Ca₃Al₂P₄ (C2/c), Li(Ca) defect, Wyckoff position 8f (0.12, 0.37, 0.97)
functional: DD-RSH-CAM
transition level above valence band (0/-1): 0.02 eV
transition level below conduction band (0/-1): 2.10 eV

Mg₂TaN₃ (C2/m), Taᵢ defect
functional: HSE06 hybrid DFT
remark: further charges may be stable
transition level above valence band (+5/+4): 2.08 eV
transition level below conduction band (+5/+4): 0.06 eV
transition level above valence band (+4/+3): 2.10 eV
transition level below conduction band (+4/+3): 0.04 eV
transition level above valence band (+3/+2): 2.11 eV
transition level below conduction band (+3/+2): 0.02 eV

rutile GeO2 (P42/mnm), F on O's site next to a vacancy of Ge
functional: r2SCAN meta-GGA
remark: F_O–v_Ge(+1) can rearrange into a lower defect; the host may rearrange around F_O–v_Ge(+1); the host may rearrange around F_O–v_Ge(0); F_O–v_Ge can rearrange into a lower defect
transition level above valence band (+1/0): 0.15 eV

GaN (gallium nitride), Li(Ga)–P(N) complex
functional: r2SCAN meta-GGA
remark: Li_Ga–P_N(+4) can rearrange into a lower defect; Li_Ga–P_N(+4) has rearranged away from the named sites; Li_Ga–P_N(+2) can rearrange into a lower defect; Li_Ga–P_N can rearrange into a lower defect
transition level above valence band (+4/+2): -0.51 eV

ordered CdSiAs₀.₅P₁.₅ (C2), In(Cd) defect
functional: HSE06 hybrid DFT
transition level above valence band (+1/0): 1.88 eV
transition level below conduction band (+1/0): 0.03 eV

hafnon (hafnium silicate), N(O)–P(Si) complex
functional: HSE06 hybrid DFT
remark: N_O–P_Si(+6) may not be converged; N_O–P_Si(+5) may not be converged; the host may rearrange around N_O–P_Si(+6)
transition level above valence band (+6/+5): 0.29 eV
transition level below conduction band (+6/+5): 6.95 eV

BiZn₂VO₆ (P-1), Cr(Zn) defect, crystallographic site 2i, (x, y, z) = (0.28, 0.39, 0.67)
functional: r2SCAN with HSE06 band edges
transition level above valence band (+4/+3): 0.37 eV
transition level below conduction band (+4/+3): 3.68 eV
transition level above valence band (+3/+2): 0.99 eV
transition level below conduction band (+3/+2): 3.05 eV
transition level above valence band (+2/+1): 2.12 eV
transition level below conduction band (+2/+1): 1.92 eV

Ca2Bi2O5 (P21/c), Bi vacancy
functional: r2SCAN with HSE06 band edges
remark: By its imaginary polar vibration the perfect crystal would distort at 0 K, and these numbers are for the undistorted form
transition level above valence band (-2/-3): 1.06 eV
transition level below conduction band (-2/-3): 1.83 eV